DFT results

Fe7Co2Al3 (Immm), Immm order with 67% unlike pairs by PBEsol -> computed E_gap 0.00 eV